Calculated properties

compound, space group, method, result
B1 indium(III) nitride, -, PBE, unit cell volume (Z = 4) 106.1 Å³
hexagonal ZnCdRb2As2, P-6m2, PBEsol0, cell volume 177.6 Å³; number of formula units Z 1; volume per atom 29.60 Å³
NiAgZnBi2, P1, r2SCAN+rVV10, conventional cell volume (80 atoms) 1783 Å³; volume per atom 22.29 Å³
monoclinic SnCuInAg, Pm, PBE, conventional cell volume 168.1 Å³; number of atoms in the cell 8
tetragonal Ga5P4Sb, I-4m2, AM05, volume of the conventional unit cell 433.2 Å³; number of atoms in the cell 20
tetragonal In2CuPd2, I4/mmm, PET-OMat-S (machine-learned potential), conventional cell volume (Z = 2) 174.0 Å³; volume per atom 17.40 Å³
zinc-blende vanadium mononitride, -, WC, unit cell volume (Z = 4) 85.11 Å³; volume per atom 10.64 Å³
tetragonal Zn2BeMgS4, I-42m, PBEsol, unit cell volume 297.4 Å³; number of atoms in the cell 16; volume per atom 18.59 Å³